First-principles data

When SnSi7 in R3m is calculated with PBEsol, the volume of the unit cell (hexagonal axes) is 518.8 Å³, the number of atoms in the cell is 24 and the volume per atom is 21.62 Å³. When CsTi24N27 in P-31m is calculated with r2SCAN, the volume of the unit cell (52 atoms) is 575.1 Å³. When Na3Al(PO4)2 in C2/c is calculated with r2SCAN, the volume of the unit cell is 599.8 Å³, the number of formula units Z is 4 and the volume per atom is 10.71 Å³. When SrMg2P2O8 in R3m is calculated with r2SCAN, the volume of the unit cell (hexagonal axes) is 433.7 Å³ and the number of atoms in the cell is 39. We ran r2SCAN on SrCd2In in Amm2 and found that its volume of the unit cell (16 atoms) is 433.0 Å³. We ran HSE06 on MgZn2SeTe2 in Imm2 and found that its volume of the unit cell is 338.8 Å³ and its number of formula units Z is 2. When SnAsO4 in I-4m2 is calculated with PBEsol, the volume of the unit cell is 155.7 Å³, the number of formula units Z is 2 and the volume per atom is 12.97 Å³. When Cu13Cd2Sn3 in I-4m2 is calculated with r2SCAN, the volume of the unit cell (36 atoms) is 511.2 Å³ and the volume per atom is 14.20 Å³.